Sc3ZrPt2 (Pmc2_1, #26) by DFT-r2SCAN => distance to the convex hull 18 meV/atom, crystal binding energy relative to isolated atoms 5.85 eV per atom, density of states at the Fermi level 0.86 per eV per atom, bare Sommerfeld coefficient 12.18 mJ/(mol K²), density 8.37 g/cc, spin-orbit-corrected formation energy per atom -0.997 eV per atom
PbZrO3 (P21/c), element: Zr by harmonic phonons in HSE06+D3 (as a correction to r2SCAN+rVV10's) (remark: relaxed again to an a axis 7% shorter than its try's) => upper edge divided by lower edge of the lowest-frequency gap in the HSE06 phonon spectrum (set to 1 without a gap) 1, harmonic ZPVE at the HSE06 level 60.8 meV/atom, lattice vibrational entropy at 298 K from HSE06 harmonic phonons 114.5 J/(mol K), HSE06 harmonic constant-volume heat capacity CV at 298 K 98.5 J/(mol K), mean vibration frequency ⟨ω⟩ of zirconium atoms at the HSE06 level 233 cm⁻¹, HSE06 mean force constant of Zr 358 N/m